DFT results

Formula, Method, γ_surf [J m⁻²]
(10-12) AlB2-type TiB2 surface, PBEsol, 4.12